Calculated properties

* MgCdSSe (P3m1, no. 156): RPBE+U unit cell volume 109.3 Å³, number of atoms in the cell 4